* CoNiFrF₆ (Imma): r2SCAN+U electron band mass 8.70 m_e
* Al₄AsS₃ (I4/mmm), +2.4% uniaxial strain along [001]: r²SCAN frequency of the lowest Γ-point optical mode (negative values denote imaginary frequencies) -102.1 cm⁻¹
* Sn₂Cs₂Se₂S (C2/m): r2SCAN+rVV10 closest Sn–S contact distance 2.55 Å, closest Sn–Se contact distance 2.73 Å, closest Cs–S contact distance 3.55 Å
* ZnNi₃Si₅ (C2/c): r²SCAN nickel 3d density of states at the Fermi energy per eV per nickel atom 0.15, zinc 3d density of states at the Fermi energy per eV per zinc atom 0.013, silicon 3p density of states at the Fermi energy per eV per silicon atom 0.20